{"compound": "Li2PbTeO6", "space_group": "R3", "system": "element: Te", "method": "PBEsol, harmonic", "edge ratio ν_high/ν_low of the lowest-frequency vibrational band gap calculated with PBEsol (1 if no gap opens)": 1.09, "E_ZPE from PBEsol phonons [meV atom⁻¹]": 66.4, "vibrational entropy at 298 K (PBEsol) [J/(mol K)]": 187, "constant-volume heat capacity at 298 K (PBEsol, harmonic approximation) [J/(mol K)]": 191, "average Te vibrational frequency (PBEsol) [cm-1]": 238, "single-axis r.m.s. vibration amplitude of tellurium at 298 K calculated with the PBEsol functional [Å]": 0.057}
{"compound": "potassium lutetium mercury fluoride KLuHgF6", "space_group": "P-6, No. 174", "method": "PBEsol, harmonic", "edge ratio ν_high/ν_low of the lowest-frequency vibrational band gap calculated with PBEsol (1 if no gap opens)": 1, "E_ZPE from PBEsol phonons [meV atom⁻¹]": 40.6, "vibrational entropy at 298 K (PBEsol) [J/(mol K)]": 260.1}
{"compound": "fergusonite YNbO4", "space_group": "C2/c", "method": "PBEsol, harmonic", "edge ratio ν_high/ν_low of the lowest-frequency vibrational band gap calculated with PBEsol (1 if no gap opens)": 1.05, "E_ZPE from PBEsol phonons [meV atom⁻¹]": 67.6, "vibrational entropy at 298 K (PBEsol) [J/(mol K)]": 113.4}
{"compound": "tantalum hydride TaH2", "space_group": "Fm-3m, No. 225", "system": "element: H", "method": "PBEsol, harmonic", "edge ratio ν_high/ν_low of the lowest-frequency vibrational band gap calculated with PBEsol (1 if no gap opens)": 7.38, "E_ZPE from PBEsol phonons [meV atom⁻¹]": 165.5, "vibrational entropy at 298 K (PBEsol) [J/(mol K)]": 43.2, "constant-volume heat capacity at 298 K (PBEsol, harmonic approximation) [J/(mol K)]": 28.5, "average H vibrational frequency (PBEsol) [cm-1]": 1277, "single-axis r.m.s. vibration amplitude of hydrogen at 298 K calculated with the PBEsol functional [Å]": 0.132}
{"compound": "barium samarium copper oxide BaSmCu2O5", "space_group": "P4/mmm, No. 123", "method": "PBEsol, harmonic", "edge ratio ν_high/ν_low of the lowest-frequency vibrational band gap calculated with PBEsol (1 if no gap opens)": 1, "E_ZPE from PBEsol phonons [meV atom⁻¹]": 49.8, "vibrational entropy at 298 K (PBEsol) [J/(mol K)]": 218.7}
{"compound": "GeP3", "space_group": "R-3m, No. 166", "method": "PBEsol, harmonic", "edge ratio ν_high/ν_low of the lowest-frequency vibrational band gap calculated with PBEsol (1 if no gap opens)": 1.31, "E_ZPE from PBEsol phonons [meV atom⁻¹]": 44.6, "vibrational entropy at 298 K (PBEsol) [J/(mol K)]": 103.6}
{"compound": "yttrium uranium arsenide YUAs2", "space_group": "R-3m, No. 166", "method": "PBEsol, harmonic", "edge ratio ν_high/ν_low of the lowest-frequency vibrational band gap calculated with PBEsol (1 if no gap opens)": 1.04, "E_ZPE from PBEsol phonons [meV atom⁻¹]": 27.8, "vibrational entropy at 298 K (PBEsol) [J/(mol K)]": 142.4, "constant-volume heat capacity at 298 K (PBEsol, harmonic approximation) [J/(mol K)]": 95.2}
{"compound": "half-Heusler ScPtBi", "method": "PBEsol, harmonic", "edge ratio ν_high/ν_low of the lowest-frequency vibrational band gap calculated with PBEsol (1 if no gap opens)": 1.07, "E_ZPE from PBEsol phonons [meV atom⁻¹]": 25.7, "vibrational entropy at 298 K (PBEsol) [J/(mol K)]": 114.9, "constant-volume heat capacity at 298 K (PBEsol, harmonic approximation) [J/(mol K)]": 71.7}
{"compound": "LiPtH2", "space_group": "P4/mmm", "system": "element: H", "method": "PBEsol, harmonic", "edge ratio ν_high/ν_low of the lowest-frequency vibrational band gap calculated with PBEsol (1 if no gap opens)": 1.44, "E_ZPE from PBEsol phonons [meV atom⁻¹]": 102.3, "vibrational entropy at 298 K (PBEsol) [J/(mol K)]": 73.2, "average H vibrational frequency (PBEsol) [cm-1]": 904, "mean force constant of H (PBEsol) [N/m]": 65, "single-axis r.m.s. vibration amplitude of hydrogen at 0 K calculated with the PBEsol functional [Å]": 0.1606}
{"compound": "thallium thorium tin telluride Tl2ThSnTe4", "space_group": "C2/m, No. 12", "method": "PBEsol, harmonic", "edge ratio ν_high/ν_low of the lowest-frequency vibrational band gap calculated with PBEsol (1 if no gap opens)": 1, "E_ZPE from PBEsol phonons [meV atom⁻¹]": 13.8, "vibrational entropy at 298 K (PBEsol) [J/(mol K)]": 428.8}
{"compound": "TlPb2ScS4", "space_group": "Cmmm", "method": "PBEsol, harmonic", "edge ratio ν_high/ν_low of the lowest-frequency vibrational band gap calculated with PBEsol (1 if no gap opens)": 1, "E_ZPE from PBEsol phonons [meV atom⁻¹]": 25.9, "vibrational entropy at 298 K (PBEsol) [J/(mol K)]": 324.8, "constant-volume heat capacity at 298 K (PBEsol, harmonic approximation) [J/(mol K)]": 190.4}
{"compound": "rutile CoF2", "method": "PBEsol, harmonic", "edge ratio ν_high/ν_low of the lowest-frequency vibrational band gap calculated with PBEsol (1 if no gap opens)": 1, "E_ZPE from PBEsol phonons [meV atom⁻¹]": 47.1, "vibrational entropy at 298 K (PBEsol) [J/(mol K)]": 73.5, "constant-volume heat capacity at 298 K (PBEsol, harmonic approximation) [J/(mol K)]": 65.1, "measured": "standard entropy 19.59 cal/(mol K) (rutile, 298 K), heat capacity 68.8 J/(mol K) (single crystal, 298 K)"}